First-principles data

r²SCAN+rVV10 run on PtLiRbBr6 (space group P312, #149) finished: me* in the ab plane = 6.1 m₀, electron effective mass along c = 4.8 m₀
r2SCAN run on Ba6Nd2Ti4O17 (space group P63/mmc) finished: electron DOS effective mass = 3.9 m₀, NC (300 K) = 1.9e+20 per cm³, energy separation between the two lowest conduction bands = 0.00 eV, hole eff. mass = 2.6 m₀, DOS effective mass m*_DOS (holes) = 2.7 m₀, 300 K effective density of valence-band states NV = 1.1e+20 per cm³
HSE06 with spin–orbit coupling run on BiTeI (space group P3m1, #156) finished: Seebeck coefficient α at 300 K without doping = -136 μV/K, Seebeck coefficient α at 600 K without doping = -91 μV/K, Seebeck coefficient α at 900 K without doping = -75 μV/K
r²SCAN+rVV10 run on InBiS (space group Pnma, #62) finished: magnitude of e²qQ/h at the In site = 254 MHz, highest In NQR frequency = 42.2 MHz, S-site Vzz = -6.35 ×10²¹ V/m², sulfur electric field gradient (EFG) asymmetry parameter = 0.08, magnitude of e²qQ/h at the S site = 10.7 MHz, highest S NQR frequency = 5.34 MHz